First-principles data

## CsH2AsO4 in Fdd2
r2SCAN+rVV10 results
D_calc: 3.67 g/cm^3
E_hull (compound itself excluded from the hull): -11 meV atom⁻¹
cohesive energy (E_coh): 3.99 eV/atom
observed: CsH2AsO4 (I-42d): density 3.53 g/cm³ (single crystal)

## Nd4Sb3 in I-43d
r2SCAN+rVV10 results
D_calc: 7.39 g/cm^3
E_hull (compound itself excluded from the hull): 9 meV atom⁻¹
D(E_F): 0.99 per eV per atom

## Ag3Sb2Br9 in P3
r2SCAN results
D_calc: 4.57 g/cm^3
E_hull (compound itself excluded from the hull): 30 meV atom⁻¹
cohesive energy (E_coh): 2.39 eV/atom

## U5IrTe3 in P63/mcm
PBE results
D_calc: 13.30 g/cm^3
E_hull (compound itself excluded from the hull): 135 meV atom⁻¹
cohesive energy (E_coh): 5.45 eV/atom
D(E_F): 2.51 per eV per atom

## NpOF2 in P63mc
r2SCAN+rVV10 results
D_calc: 10.17 g/cm^3
cohesive energy (E_coh): 6.24 eV/atom

## MnThTe3 in Cmcm
r2SCAN results
D_calc: 7.41 g/cm^3
E_hull (compound itself excluded from the hull): -19 meV atom⁻¹
cohesive energy (E_coh): 4.30 eV/atom

## ScMo2B4 in Immm
r2SCAN results
D_calc: 6.65 g/cm^3
cohesive energy (E_coh): 6.43 eV/atom
D(E_F): 0.21 per eV per atom

## NaBaLaH6 in P3
r2SCAN+rVV10 results
D_calc: 3.77 g/cm^3
E_hull (compound itself excluded from the hull): 32 meV atom⁻¹

## ottemannite Sn2S3
r2SCAN+rVV10 results
D_calc: 4.67 g/cm^3
E_hull (compound itself excluded from the hull): -1 meV atom⁻¹
cohesive energy (E_coh): 3.75 eV/atom
observed: density 4.87 g/cm³ (ottemannite, synthetic)

## LiFeCl3 in Amm2
r2SCAN+U results
D_calc: 2.71 g/cm^3
E_hull (compound itself excluded from the hull): 25 meV atom⁻¹

## ZrCl4 in C2/m
r2SCAN+rVV10 results
D_calc: 2.88 g/cm^3
E_hull (compound itself excluded from the hull): 44 meV atom⁻¹
cohesive energy (E_coh): 4.36 eV/atom
observed: ZrCl4 (P2/c): density 2.8 g/cm³ (specific gravity), cohesive energy 4.28 eV per atom (heats of formation)

## BaCaAuBi in P4/nmm
r2SCAN results
D_calc: 7.73 g/cm^3
E_hull (compound itself excluded from the hull): 44 meV atom⁻¹
cohesive energy (E_coh): 3.43 eV/atom

## Ca4Fe2Ti2O11 in Cc
r2SCAN results
D_calc: 4.02 g/cm^3
E_hull (compound itself excluded from the hull): 13 meV atom⁻¹
cohesive energy (E_coh): 6.02 eV/atom

## KVTe2 in P21/m
PBE results
D_calc: 4.84 g/cm^3
cohesive energy (E_coh): 3.37 eV/atom

## Li2BAsO4 in Pc
PBEsol results
D_calc: 2.33 g/cm^3

## Ba(N3)2 in P21/m
r2SCAN+rVV10 results
D_calc: 3.31 g/cm^3
E_hull (compound itself excluded from the hull): 53 meV atom⁻¹
cohesive energy (E_coh): 4.72 eV/atom
observed: density 3.22 g/cm³